Calculated properties

BaZnOS (Pca21), neutral Ba vacancy, 32-atom cell by r²SCAN -> average nearest-neighbor outward relaxation at the defect site 0.013 Å, largest displacement magnitude among host-lattice atoms 0.678 Å
ordered Ba0.5Sr0.5Au2 (P6/mmm, hexagonal), neutral Sr on the Ba site, 24 atoms/cell by r²SCAN -> average nearest-neighbor outward relaxation at the defect site -0.040 Å, largest displacement magnitude among host-lattice atoms 0.055 Å
Zr3TiIn3Se8 (R-3m, rhombohedral), neutral Se on the Zr site, 30 atoms/cell by GGA-PBEsol -> average nearest-neighbor outward relaxation at the defect site 0.077 Å, largest displacement magnitude among host-lattice atoms 0.842 Å
NbCuIn2 (P4/mmm), neutral In-on-Nb antisite, 32-atom cell by r²SCAN -> average nearest-neighbor outward relaxation at the defect site 0.048 Å, largest displacement magnitude among host-lattice atoms 0.070 Å
YbMnSb2 (P4/nmm, tetragonal), neutral Sb vacancy defect (8-fold site), 32 atoms/cell by GGA-PBEsol -> average nearest-neighbor outward relaxation at the defect site -0.061 Å, largest displacement magnitude among host-lattice atoms 0.147 Å
La2Au3AgSi4 (P-4m2, tetragonal), neutral Si vacancy defect (site 2 of 3), 30 atoms/cell by r²SCAN -> average nearest-neighbor outward relaxation at the defect site 0.049 Å, largest displacement magnitude among host-lattice atoms 0.110 Å
V2FeGa (Ama2, orthorhombic), neutral vanadium on the Ga site, 32 atoms/cell by r²SCAN -> average nearest-neighbor outward relaxation at the defect site -0.009 Å, largest displacement magnitude among host-lattice atoms 0.042 Å